Simulation summary

According to DFT (r2SCAN), rhombohedral chromium germanium carbide (R-3m, rhombohedral) has a CIELAB lightness L* of 78, a CIE 1976 a* coordinate of 3, a b* value of 3 and a CIE 1976 a,b chroma of 4.

At the DFT-LDA level, Hg_Ga (next to 4 As) in tetragonal Ga3Al3P4As2 (P-4m2, tetragonal) (1 of 12 replaced) (remark: doubtful) shows a M_tot per cell of 0.309 μ_B and a largest atomic spin magnetic moment of 0.060 μ_B.

According to r2SCAN+rVV10, BaGa (R-3m) (remark: metallic, and in good metals electrons carry most of the heat) has an electronic contribution to the thermal conductivity (WF law, PBEsol, 300 K) of 8.1 W m⁻¹ K⁻¹, a Pugh ratio (K/G) of 2.12, a longitudinal elastic wave velocity (v_l) of 2.73 km s⁻¹, a v_t of 1.47 km s⁻¹, a mean sound velocity v_m of 1.64 km s⁻¹, a Debye temp. of 144 K and a κ_L,min of 0.28 W m⁻¹ K⁻¹.

At the DFT (r2SCAN) level, monoclinic La3Rh2Sn4 (C2/m, monoclinic) shows a CIELAB lightness L* of 74, a CIE 1976 a* coordinate of -1, a b* value of 2 and a CIE 1976 a,b chroma of 3.